Calculated properties

formula, symmetry, theory, result
wurtzite AlP, -, r²SCAN, mean phonon frequency (Al) 310 cm-1; mean phonon frequency (P) 305 cm-1
BiIn2Se4, Imma, r²SCAN+rVV10, mean phonon frequency (Bi) 70 cm-1; mean phonon frequency (In) 97 cm-1; mean phonon frequency (Se) 116 cm-1
AgGe₂As₃, Cc, r²SCAN, mean phonon frequency (Ag) 96 cm-1; mean phonon frequency (Ge) 176 cm-1; mean phonon frequency (As) 169 cm-1
Ag₂WS₄, P4̄2m, r²SCAN+rVV10, mean phonon frequency (Ag) 85 cm-1; mean phonon frequency (W) 161 cm-1; mean phonon frequency (S) 265 cm-1
Mn₂SnS₆, C2/m, r²SCAN+rVV10, mean phonon frequency (Mn) 226 cm-1; mean phonon frequency (Sn) 140 cm-1; mean phonon frequency (S) 253 cm-1
BaEr₂NiO₅, Immm, r²SCAN+U, mean phonon frequency (Ba) 98 cm-1; mean phonon frequency (Er) 143 cm-1; mean phonon frequency (Ni) 238 cm-1; mean phonon frequency (O) 383 cm-1
Heusler Pd2HfAl, Fm-3m, r²SCAN, mean phonon frequency (Pd) 91 cm-1; mean phonon frequency (Hf) 116 cm-1; mean phonon frequency (Al) 236 cm-1
I-Cu₂MoS₄, I4̄2m, r²SCAN+rVV10, mean phonon frequency (Cu) 148 cm-1; mean phonon frequency (Mo) 245 cm-1; mean phonon frequency (S) 270 cm-1